hexagonal TmAgSn (P6₃mc, no. 186), electrons by r2SCAN + SOC (remark: The undoped crystal's own electrons and holes change the coefficient by 10 μV/K or more up to 10²¹ per cm³ at 300 K, up to 10²¹ at 600 K and up to 10²¹ at 900 K, and the second set's often at heavier doping and lower temperature too. Those values hang on the overlap, and on giving electrons and holes the same relaxation time. r2SCAN can close a real gap. In the DFT code and without spin-orbit coupling, HSE06 gives these bands no gap) -> 900 K Seebeck coefficient when doped to 1e+18 carriers per cubic centimeter -31 μV K⁻¹, 900 K Seebeck coefficient when doped to 1e+19 carriers per cubic centimeter -32 μV K⁻¹, 900 K Seebeck coefficient when doped to 1e+20 carriers per cubic centimeter -33 μV K⁻¹, 900 K Seebeck coefficient when doped to 1e+21 carriers per cubic centimeter -35 μV K⁻¹
monoclinic Sr₂VN₃ (C2/c, no. 15), lanthanum at the strontium position, Wyckoff position 8f (0.25, 0.11, 0.42), at the chemical potential limit most favorable to the defect by r2SCAN with HSE06 band edges (remark: further charges may be stable) -> formation energy in the +1 charge state with the Fermi level at the valence band maximum -2.44 eV, formation energy in the 0 charge state with the Fermi level at the valence band maximum 0.06 eV
CrTeS (R-3m) by r2SCAN+rVV10 -> E_form -0.60 eV per atom
monoclinic La₁₁Y₅O₂₄ (C2, no. 5), electrons by r2SCAN + SOC -> 300 K Seebeck coefficient when doped to 1e+18 carriers per cubic centimeter -440 μV K⁻¹, 300 K Seebeck coefficient when doped to 1e+19 carriers per cubic centimeter -246 μV K⁻¹, 300 K Seebeck coefficient when doped to 1e+20 carriers per cubic centimeter -88 μV K⁻¹, 300 K Seebeck coefficient when doped to 1e+21 carriers per cubic centimeter -20 μV K⁻¹
Li8ZrW6N12 (P-31m) by DFT (r2SCAN) -> net spin moment 0.00 Bohr magnetons per atom
triclinic CoTe₆O₁₃ (P1̄, no. 2), 300 K by r2SCAN+U -> third- to second-order force ratio F_3/F_2 in percent at classical thermal displacements 15, four-phonon share of heat-carrying phonon scattering in per cent 9, percent of lattice heat conduction due to interband phonon tunneling 31
α-Zr₂O(PO₄)₂, 600 K by DFT (r2SCAN) -> cutoff frequency for 50% of the phonon heat transport 68 1/cm, cutoff frequency for 90% of the phonon heat transport 223 1/cm
orthorhombic WF₆ by r2SCAN+rVV10 -> second-order elastic constant C44 8.7 GPa, second-order elastic constant C55 7.8 GPa, second-order elastic constant C66 9.2 GPa
hafnon (HfSiO₄), complex formed by a silicon vacancy defect and fluorine at the oxygen position by hybrid DFT (HSE06) (remark: F_O–v_Si can rearrange into a lower defect; shallow levels aren't counted) -> minimum stable charge -3 e
W2CoB2 (Immm) by DFT (r2SCAN) -> electrical resistivity along the a axis at 300 K 18 micro-ohm cm, ρ_b(300 K) 14 micro-ohm cm, ρ (I ∥ c) at 300 K 25 micro-ohm cm
Nb5VSn2 (P-4m2) by DFT (r2SCAN) -> slope of ln(magnetic moment) vs. ln(volume) 2.80, bulk modulus under hydrostatic loading 160 GPa
Pnma yttrium orthoferrite (100) deposited on Pnma yttrium chromite (100) by r2SCAN+rVV10 with HSE06 band edges -> ΔE_v (YFeO₃ relative to YCrO₃) -0.32 eV, ΔE_c (YFeO₃ relative to YCrO₃) -1.12 eV
tetragonal Sr₄La₂Sb₃O₂ (I4/mmm, no. 139) by r2SCAN+rVV10 -> CIELAB lightness L* 63, CIELAB red-green coordinate a* -4, b* value -2, chroma (C*_ab) 5
tetragonal CoMnTeO₆ (P4₂nm, no. 102) by r2SCAN+U -> nearest-neighbour bond length d(Mn–O) 1.91 Å, nearest-neighbour bond length d(Te–O) 1.93 Å, nearest-neighbour bond length d(Co–O) 2.02 Å
cubic ordered BaZr₀.₅Ti₀.₅O₃ (Fm3̄m, no. 225), oxygen diffusion via vacancies, ion charge: -2, path: the easiest by HSE06 on a learned potential's paths -> activation energy for migration 0.66 eV
trigonal Hf₆CN (P3̄1c, no. 163) by DFT (r2SCAN) -> avg. Bader vol. (Hf) 19.3 Å³, avg. Bader vol. (C) 14.2 Å³, avg. Bader vol. (N) 11.9 Å³
monoclinic Zn₃As₂O₆ (P2₁/c, no. 14) by DFT (r2SCAN) -> elastic shear modulus 18 GPa, Young modulus 45 GPa
Ta₂AlC MAX phase by DFT (r2SCAN) -> size of the Al NMR quadrupolar coupling C_Q 13.9 MHz, highest nuclear quadrupole resonance frequency of aluminum 4.16 MHz, EFG V_zz (C) 0.20 ×10²¹ V/m², electric field gradient asymmetry η at the carbon nucleus 0.00
monoclinic Ba₂LaNpS₆ (P2₁/c, no. 14) by r2SCAN+rVV10 -> formation energy relative to the convex hull 77 meV per atom, cohesive energy of the solid 5.36 eV per atom, ρ_calc 4.89 g/cm3, spin-orbit-corrected formation energy per atom -2.159 eV per atom
hexagonal Ca₃MnN₃ (P6₃/m, no. 176) by DFT (r2SCAN) -> V/N 15.9 Å3/atom
Hf₀.₉₃Al₀.₀₇O₁.₁₇₄N₀.₅₂₇ glass by r2SCAN+rVV10 (remark: a learned potential made the glass; this method failed its lab check; its conductivities tend to be low) -> κ_AF at 300 K 0.836 W/mK, heat diffusivity at 300 K 0.332 mm²/s
monoclinic BaCuS₃(100) slab (P2₁, no. 4), Cu-terminated, with 2 S beneath by r2SCAN+rVV10 -> WF 3.87 eV
P6₃mc aluminum nitride (112̄0) with a Pm3̄m TbZn(110) overlayer by r2SCAN+rVV10 with HSE06 band edges (remark: this method failed a lab check: a barrier's change between two metals on one substrate; 4f levels left out) -> electron Schottky barrier 2.70 eV, hole Schottky barrier 2.94 eV
monoclinic Y₄Bi₂PSe (P2/m, no. 10) by r2SCAN+rVV10 -> absorptive part ε_2 of the interband dielectric function averaged from 800 to 2500 nm 4.9